Compound, Symmetry, System, Functional, Result
HfTi2N2, C2/m, -, r2SCAN+SOC, calculated Eg 0.00 eV
CaVC (calcium vanadium carbide), Cmme, -, r2SCAN meta-GGA, net magnetization 0.00 Bohr magnetons per atom
Sr2PtH6 (strontium platinum hydride), Cmce, -, r2SCAN meta-GGA, "m*h,∥c 0.20 mₑ; b-axis hole mass mh,b 0.21 mₑ; mh* along a 21 mₑ"
ScHf3Rh4 intermetallic, Pmmm, -, r2SCAN meta-GGA, ρλ along the worst axis 13.2 ×10⁻¹⁶ Ω m²
Y3Mg4Ag, P4/mmm, -, r2SCAN meta-GGA, net magnetization 0.10 Bohr magnetons per atom
AgIn2SbO6, R3, -, r2SCAN meta-GGA, C11 250 GPa; C12 142 GPa; C13 92.6 GPa; C33 179 GPa; C44 35.7 GPa; C14 3.0 GPa
Ra3Pd2S (radium palladium sulfide), Cmmm, (010) slab, r2SCAN meta-GGA, surface energy γ 0.26 J/m^2
ScMn2Ni9 intermetallic, P4/mmm, -, r2SCAN meta-GGA, reflectance at 450 nm 57 %; reflectance at 550 nm 62 %; reflectance at 633 nm 57 %; reflectance at 650 nm 55 %